First-principles data

Formula & Symmetry & Functional & Result \\
\hline
intermetallic Zr$_{2}$PdZn & P4/mmm & r2SCAN & n(Zr 4d) per atom summed over filled states 3.2; occupied Zr 4d band center relative to the Fermi level -1.99 eV; n(Pd 4d) per atom summed over filled states 9.2; occupied Pd 4d band center relative to the Fermi level -3.78 eV; n(Zn 3d) per atom summed over filled states 9.9; occupied Zn 3d band center relative to the Fermi level -7.28 eV \\
ordered Cs$_{0.5}$K$_{1.5}$AuH$_{3}$ & P-3m1 & r2SCAN & n(Cs 5p) per atom summed over filled states 6.0; centroid of the occupied Cs 5p PDOS (E$_{VBM}$ = 0) -8.70 eV; n(K 3p) per atom summed over filled states 6.0; centroid of the occupied K 3p PDOS (E$_{VBM}$ = 0) -13.89 eV; n(Au 5d) per atom summed over filled states 9.7; centroid of the occupied Au 5d PDOS (E$_{VBM}$ = 0) -3.26 eV \\
GeVTe3 & P-1 & r²SCAN+rVV10 & n(Ge 4s) per atom summed over filled states 1.4; occupied Ge 4s band center relative to the Fermi level -9.25 eV; n(Ge 4p) per atom summed over filled states 2.5; n(V 3d) per atom summed over filled states 3.7; occupied V 3d band center relative to the Fermi level -1.47 eV; n(Te 5s) per atom summed over filled states 1.8 \\
ordered Ba$_{0.25}$Sr$_{0.5}$Ca$_{0.25}$ & Pmm2 & r2SCAN & n(Ba 5p) per atom summed over filled states 6.0; occupied Ba 5p band center relative to the Fermi level -14.64 eV \\
Ba(BF$_{4}$)(PF$_{6}$) & P-62m & r2SCAN & n(F 2p) per atom summed over filled states 5.6; centroid of the occupied F 2p PDOS (E$_{VBM}$ = 0) -2.07 eV \\
potassium calcium actinium bromide (KCaAcBr$_{6}$) & P-31c & r²SCAN+rVV10 & n(K 3p) per atom summed over filled states 6.0; centroid of the occupied K 3p PDOS (E$_{VBM}$ = 0) -11.55 eV; n(Ac 6d) per atom summed over filled states 1.6; n(Ac 5f) per atom summed over filled states 0.4; centroid of the occupied Ac 5f PDOS (E$_{VBM}$ = 0) -0.74 eV; n(Br 4p) per atom summed over filled states 5.5 \\
intermetallic LaPd$_{4}$Ga$_{8}$ & I4/mmm & r2SCAN & n(Ga 4s) per atom summed over filled states 1.1; occupied Ga 4s band center relative to the Fermi level -6.71 eV; n(Ga 4p) per atom summed over filled states 2.0; occupied Ga 4p band center relative to the Fermi level -3.98 eV \\
hafnium iron boride (HfFe$_{4}$B) & P6/mmm & r2SCAN & n(Hf 5d) per atom summed over filled states 3.0; occupied Hf 5d band center relative to the Fermi level -2.77 eV; n(Fe 3d) per atom summed over filled states 6.8; occupied Fe 3d band center relative to the Fermi level -2.73 eV; n(B 2p) per atom summed over filled states 2.8; occupied B 2p band center relative to the Fermi level -4.36 eV \\
thallium uranium sulfide (Tl$_{2}$U$_{3}$S$_{8}$) & C2/m & r²SCAN+rVV10 & n(Tl 6s) per atom summed over filled states 1.9; occupied Tl 6s band center relative to the Fermi level -4.46 eV; n(Tl 6p) per atom summed over filled states 0.8; n(U 6d) per atom summed over filled states 2.5; n(U 5f) per atom summed over filled states 2.8; occupied U 5f band center relative to the Fermi level -1.44 eV \\
iron germanide (Fe$_{3}$Ge$_{4}$) & C2/m & r2SCAN & n(Fe 3d) per atom summed over filled states 6.8; occupied Fe 3d band center relative to the Fermi level -2.68 eV; n(Ge 4s) per atom summed over filled states 1.5; occupied Ge 4s band center relative to the Fermi level -8.70 eV; n(Ge 4p) per atom summed over filled states 2.8; occupied Ge 4p band center relative to the Fermi level -3.65 eV \\
intermetallic BaIn$_{2}$Ga$_{2}$ & I4/mmm & r2SCAN & n(Ba 5p) per atom summed over filled states 5.9; occupied Ba 5p band center relative to the Fermi level -14.08 eV; n(In 5s) per atom summed over filled states 1.1; occupied In 5s band center relative to the Fermi level -5.56 eV; n(In 5p) per atom summed over filled states 2.1; occupied In 5p band center relative to the Fermi level -3.40 eV \\
thallium dysprosium thulium sulfide (Tl$_{4}$Dy$_{3}$TmS$_{8}$) & R-3m & r²SCAN+rVV10 & n(Tl 6s) per atom summed over filled states 1.9; centroid of the occupied Tl 6s PDOS (E$_{VBM}$ = 0) -4.63 eV; n(Tl 6p) per atom summed over filled states 0.9; n(Dy 5d) per atom summed over filled states 1.8; n(Tm 5d) per atom summed over filled states 1.8; n(S 3p) per atom summed over filled states 4.7 \\